Computed values

1. orthorhombic cupric selenate (CuSeO<sub>4</sub>) [C222<sub>1</sub>, orthorhombic]: r2SCAN+U volume 14.0 Å3/atom